AlB2-type VB2 (space group P6/mmm), (10-10) surface, ending in half a plane of V over B | r2SCAN meta-GGA | E_surf: 3.28 J m-2
Ba3Si6O9N4 (0001) (space group P3) | r2SCAN meta-GGA | E_surf: 1.03 J m-2